Crystal, Symmetry, Theory, Result
chalcopyrite copper gallium diselenide, -, WC, unit cell volume 354.4 Å³; number of atoms in the cell 16; volume per atom 22.15 Å³
PbCu2Te2S, Imm2, r²SCAN, unit cell volume (Z = 2) 322.1 Å³; volume per atom 26.84 Å³
CuPt-ordered GaAlAs2, -, PBE+D3(BJ), unit cell volume (hexagonal axes) 276.4 Å³; number of formula units Z 3
L12 ScPd3, -, r²SCAN, unit cell volume 62.78 Å³; number of formula units Z 1
beryllium telluride, F-43m, r2SCAN+rVV10, unit cell volume (8 atoms) 179.1 Å³
platinum(II) iodide, P4_12_12, r2SCAN+rVV10, unit cell volume (Z = 4) 389.5 Å³
Cs2CdZnF6, Fm-3m, PBEsol, unit cell volume 646.2 Å³; number of atoms in the cell 40
silica, Ima2, non-SCC DFTB (tight binding), unit cell volume (24 atoms) 402.5 Å³
Ag2CdO4, Fd-3m, r²SCAN, unit cell volume (Z = 8) 766.6 Å³
Ca2CdH6, I4/mmm, SCAN+rVV10, unit cell volume 201.8 Å³; number of formula units Z 2; volume per atom 11.21 Å³
AlB2N2P, Imm2, r²SCAN, unit cell volume (Z = 2) 107.9 Å³
Sr7Mg16TiO24, Fmm2, r²SCAN, unit cell volume (Z = 4) 2308 Å³
ZnAlGaSe2Te2, C2, PET-OMat-S (machine-learned potential), unit cell volume 397.8 Å³; number of atoms in the cell 14; volume per atom 28.42 Å³
Zr6AlCrO2, Amm2, r²SCAN, unit cell volume 337.4 Å³; number of atoms in the cell 20; volume per atom 16.87 Å³
FeRuGa6, Pmn2_1, r2SCAN+rVV10, unit cell volume 262.0 Å³; number of atoms in the cell 16
LuFe3Al2, P-62m, PBE, unit cell volume (18 atoms) 272.9 Å³; volume per atom 15.16 Å³
TiO2, P3121, Buckingham (force field), unit cell volume 192.6 Å³; number of atoms in the cell 9
Cs3Rb3Cl2Br4, C2, PBEsol, unit cell volume 994.0 Å³; number of atoms in the cell 24
Lu2CrSbO7, P4_122, r2SCAN+U, unit cell volume (Z = 4) 514.8 Å³
ScHf2Al3, Imma, r²SCAN, unit cell volume (Z = 4) 450.7 Å³; volume per atom 18.78 Å³
BaCu6P2, I4/mmm, r2SCAN+rVV10, unit cell volume (18 atoms) 282.2 Å³; volume per atom 15.68 Å³
MgZn2Te3, C222_1, r²SCAN, unit cell volume (24 atoms) 726.4 Å³
Tl3Fe2Br2Cl7, C2/m, r2SCAN+U+rVV10, unit cell volume 712.6 Å³; number of atoms in the cell 28
orthorhombic germanium selenide, -, LDA, unit cell volume 179.8 Å³; number of atoms in the cell 8; volume per atom 22.48 Å³
ordered In0.5Ga0.5Sb, R3m, optB88-vdW, unit cell volume (hexagonal axes) 808.8 Å³; number of atoms in the cell 24
WS2, R-3m, r2SCAN+rVV10, unit cell volume (hexagonal axes) 342.5 Å³; number of atoms in the cell 18
Rb4CsI5, Immm, r²SCAN, unit cell volume 1049 Å³; number of formula units Z 2
Pr3Ge2Si2, Immm, r²SCAN, unit cell volume 331.2 Å³; number of atoms in the cell 14
CuAg2SnTe4, I-42m, r²SCAN, unit cell volume (16 atoms) 494.2 Å³; volume per atom 30.89 Å³
ferroelectric LiTaO3, R3c, PBE, "unit cell volume (hexagonal axes, Z = 6) 327.3 Å³"
rhombohedral lanthanum aluminate, -, SCAN, unit cell volume (hexagonal axes) 326.1 Å³; number of atoms in the cell 30
rock-salt lead selenide, -, r²SCAN, unit cell volume (Z = 4) 235.8 Å³; volume per atom 29.47 Å³